First-principles data

With r2SCAN, we obtain for Fe1 Ge1 Nb1 in Amm2, no. 38 a ⟨V_Bader⟩(Nb) of 14.5 Å^3, a ⟨V_Bader⟩(Fe) of 12.6 Å^3 and a ⟨V_Bader⟩(Ge) of 16.9 Å^3.
Calculations on glassy Al-Si-Y-O (cation ratio Al:Si:Y = 57:23:20) with r²SCAN+rVV10 (remark: a learned potential made the glass) yield a density ρ of 3.426 g/cm^3, a Young's modulus of 110.515 GPa, a mean cation coordination number of 4.722, a mean bond length ⟨d⟩ of 1.915 Å and a formation energy per atom (E_form) of -3.279 eV/atom.
Calculations on silver(110) (Fm3̄m) deposited on sodium tetrafluoroaluminate (010) (Cmcm) with r²SCAN+rVV10 (remark: this method failed a lab check: work of separation) yield a work per unit area to separate the interface into two free surfaces of 0.362 J/m2.
With r2SCAN, we obtain for Al5 Ga1 P3 Sb3 in Pmm2, no. 25 a computed minimum direct band gap of 0.439 eV.
With r²SCAN's bands fitted to HSE06's (with spin-orbit coupling), we obtain for Ca1 Co4 Sb10 Sn2 in P1, no. 1 (temperature: 300, bands: hse06, carriers: electrons, doping: 19) a HSE06+SOC band gap of the bands used of 0.20 eV.
Calculations on Hg1 Se1 Te1 Zn1 in C2, no. 5 (P1 chemical order, 67% hetero-pairs) with PBEsol (remark: doubtful: the gap is so narrow that the bands may be crossed or inverted) yield a computed E_g of 0.04 eV.
With r²SCAN+rVV10, we obtain for Fm-3m Ir(111) on Pnma Fe3C(110), fit 2 a work per unit area to separate the interface into two free surfaces of 4.90 J/m2, a minimum interfacial distance of 2.08 Å and a work function of Ir minus that of Fe₃C of 1.09 eV.
Calculations on Li2 Ni1 O8 W2 in P1̄, no. 2 with HSE06 yield a computed E_g of 4.65 eV.
With r²SCAN+rVV10, we obtain for Ag1 Ba1 Bi1 Ca1 in F4̄3m, no. 216 a frequency of the highest phonon mode of 156 cm⁻¹, a highest zone-center longitudinal optical phonon frequency of 137 cm⁻¹, a phonon band centre of 80 cm⁻¹, a Debye temperature from the mean phonon frequency of 153 K, a largest gap in the phonon spectrum of 11 cm⁻¹ and a zero-point energy of 14.9 meV/atom.
With r2SCAN, we obtain for Mn5Si in C2/m a volume scaling exponent of the magnetic moment of 1.23 and an incompressibility K of 112 GPa.
With PBEsol, we obtain for Be1 Nb4 Ti1 Zn2 in I4/mcm, no. 140 a net magnetization of 0.00 Bohr magnetons per atom.
Calculations on the (11-20) surface of Hf5Al3C in P63/mcm with r2SCAN yield an E_surf of 2.03 J/m2.